[r2SCAN] PtGe4 in Ccce: DOS at the Fermi level (SOC included) = 0.15 per eV per atom
[r2SCAN] Na₂Pt₃In in R3̄m: DOS at the Fermi level (SOC included) = 0.41 per eV per atom